Q: What does DFT-r2SCAN give for Au10AgBa (Pmmm)?
A: The unscreened plasma energy of free electrons is 4.80 eV, the least unscreened plasma energy over polarisations is 4.09 eV, the plasmonic quality −ε1/ε2 at 633 nm is 0.35, the sunlight absorbed by an opaque piece is 37 %, the daylight through a 10 nm film is 34 % and the width of hyperbolic range is 0.00 eV.

Q: What does DFT-r2SCAN give for the AgPtY2 (1 1 0) surface (P4/mmm) (d_slab = 9.9 Å) (remark: doubtful)?
A: The density of states within about 0.2 eV of the Fermi level is 0.724 states/eV per atom.

Q: What does DFT-r2SCAN give for ZnRu3Zr4 (Pmmm)?
A: The field gradient Vzz (Zn) is -1.99 ×10²¹ V/m², the field gradient's asymmetry (Zn) is 0.15, the quadrupole coupling size (Zn) is 5.87 MHz and the highest NQR line (Zn) is 1.75 MHz.

Task: estimate the r²SCAN+rVV10 result for non-crystalline (ZnO)0.693(In2O3)0.222(Al2O3)0.085 (remark: a learned potential made the glass).
Answer: electronic dielectric constant 4.13 and static dielectric constant 14.3